Computed values

When T′-CuLa2O4 is calculated with DFT (r2SCAN), the density is 6.69 g/cm^3 and the cohesive energy of the solid is 6.18 eV per atom. In experiments on CuLa2O4 (Cmce), the density is 7.03 g/cm³ (single crystal, annealed in N2). When RaNiSi (C2/m) is calculated with DFT (r2SCAN), the density is 6.59 g/cm^3, the energy above the convex hull of competing phases is 11 meV per atom, the cohesive energy of the solid is 4.02 eV per atom and the electronic DOS g(EF) is 0.57 per eV per atom. We ran DFT (r2SCAN) on half-Heusler RhSbZr and found that its density is 8.41 g/cm^3 and its cohesive energy of the solid is 5.70 eV per atom. We ran r2SCAN+rVV10 on CsHg2Zn2Sb3 (P63/mmc) and found that its density is 6.91 g/cm^3, its cohesive energy of the solid is 1.88 eV per atom and its electronic DOS g(EF) is 0.166 per eV per atom.